First-principles data

With DFT (PBEsol), we obtain for a neutral Cu-on-Au antisite (site 1 of 2) in Ba2Au3Cu (Fmmm) (36-atom cell) a DOS within ~0.4 eV of EF of 0.402 states/eV per atom.
Calculations on MoNiGe (Imma) with PET-OMat-S (machine-learned potential) yield a lowest optical-branch frequency at the BZ center (negative for an imaginary mode) of 29.12 cm⁻¹.
Calculations on NiAl3O4(OH)4 (P2_1, monoclinic) with r²SCAN+U (remark: the magnetic order is undecided) yield a maximum local magnetic moment of 1.06 Bohr magnetons, a μ_0M_s of 0.10 T and an energy advantage of parallel spin alignment over the best alternative arrangement of 0.0 meV per magnetic atom.
Calculations on scandium zinc carbide (Sc3Zn3C) (Fd-3m, cubic) with r2SCAN meta-GGA yield an imaginary part of the interband dielectric function at 3 eV of 11 and an imaginary part of the interband dielectric function at 5 eV of 13.
Calculations on C13H10F3N3O2 (P-1, triclinic) with r²SCAN+rVV10 yield an E_f of -0.3 eV per atom.
With PET-MAD-S 1.6 (machine-learned potential), we obtain for strontium gold silicide (SrAu2Si2) (I4/mmm, tetragonal) (lattice parameters set to LaAu2Si2 values) a lowest optical-branch frequency at the BZ center (negative for an imaginary mode) of 46.56 cm⁻¹.
Calculations on the (11-21) surface of LaIr3Ge2 (P6/mmm) (ending in half a plane of Ir over LaIr2Ge2) with r2SCAN meta-GGA yield an Ir surface-atom displacement along the outward normal, referenced to the slab center of -0.55 Å.
Calculations on Ca2RuRhSi2 (P-4m2) with r2SCAN meta-GGA yield a color coordinate L* of 73, an a* (CIELAB colour) of 2, a colour coordinate b* of 7 and a chroma (C*ab) of 7.